Computed values

Task: estimate the r2SCAN+rVV10 result for Ge₃N₄(101̄0) [P31c] with an Al(110) [Fm3̄m] overlayer, fit 2 (remark: this method failed a lab check: work of separation).
Answer: work of separation 2.85 J/m²

Q: What does r2SCAN+rVV10 give for Fm-3m TiC(100) on I4/m Ba2CaWO6(110) (remark: this method failed a lab check: work of separation)?
A: The work of separation is 2.01 J/m².

Task: estimate the r2SCAN+rVV10 result for SrIn₂P₂(0001) [P6₃/mmc] with a Pd₂B(110) [Pnnm] overlayer (remark: this method failed a lab check: work of separation).
Answer: work of separation 2.35 J/m²

Task: estimate the r2SCAN+rVV10 result for P-3m1 Ge2Sb2Te5(0001) on R-3m Bi2Se3(0001).
Answer: work of separation 0.33 J/m² and shortest distance across 3.77 Å

Task: estimate the r2SCAN+rVV10 result for Fm-3m PtSn2(111) on P4/mmm TiAl(110).
Answer: work of separation 1.80 J/m², shortest distance across 2.60 Å and contact potential 0.168 eV

Q: What does r2SCAN+rVV10 give for RuAs₂(010) [Pnnm] with a CaMg₂N₂(0001) [P3̄m1] overlayer?
A: The work of separation is 0.80 J/m², the shortest distance across is 2.68 Å and the interface dipole is -1.60 eV.

Task: estimate the r2SCAN+rVV10 result for Bi₂In₄S₉(101) [P2₁/m] with a La₂O₃(0001) [P3̄m1] overlayer.
Answer: work of separation 0.51 J/m², shortest distance across 2.09 Å and interface dipole 0.35 eV

Task: estimate the r2SCAN+rVV10 result for Pnma Ir2Si(100) on Fm-3m BaO(100) (remark: this method failed a lab check: work of separation).
Answer: work of separation 1.87 J/m²

Q: What does r2SCAN+rVV10 give for Pmc21 ScAlN2(100) [wurtzite (11-20)] on P63/mmc K3As(0001)?
A: The work of separation is 0.460 J/m², the shortest distance across is 2.60 Å and the interface dipole is 1.08 eV.

Q: What does r2SCAN+rVV10 give for Sc₂O₃(100) [Ia3̄] with an Y₂Ti₂O₇(100) [Fd3̄m] overlayer?
A: The work of separation is 1.37 J/m², the shortest distance across is 1.91 Å and the interface dipole is -0.0567 eV.

Q: What does r2SCAN+rVV10 give for KBr(100) [Fm3̄m] with a NaF(100) [Fm3̄m] overlayer, fit 2?
A: The work of separation is 0.225 J/m², the shortest distance across is 2.84 Å and the interface dipole is -0.375 eV.

Task: estimate the r2SCAN+rVV10 result for AuBr(001) [P4₂/ncm] with a GeO₂(110) [P4₂/mnm] overlayer, fit 2.
Answer: work of separation 0.242 J/m², shortest distance across 3.22 Å and interface dipole 0.229 eV